Computed values

Crystal, Space group, Functional, Bulk modulus B [GPa]
V₃BC₂, Cmcm, r2SCAN, 294
CdZnS2, Pmc21, r2SCAN, 68
double perovskite IrMgNd₂O₆, -, r2SCAN, 173
AlRhFeHf, F4̄3m, PBEsol, 203
CuSb₃P₆O₂₄, R3, r2SCAN, 74
K₃CsH₄O₄, P1, PBEsol, 26
Tl₂Pd₃SeS, R3m, PBEsol, 68
Ti₂Cu₂Nd₂Ba₂O₁₁, P4/mmm, r2SCAN, 147
Sc₂SrF₈, C2/m, r2SCAN, 111
IrTa, I4₁/amd, PBEsol, 297
InNb₆Sb, Pm3̄, r2SCAN, 169
Al₂CuPdLa, P4/nmm, r2SCAN, 92
Cu₂LuLaCa₂Se₆, Pm, SevenNet-l3i5 (machine-learned potential), 48
PbKSb, P4/nmm, PET-OMAD-S (machine-learned potential), 19
Ga₂Au₂La, P4/nmm, r2SCAN, 102
PbGa₃CdNi₄, P4/nmm, PBEsol, 114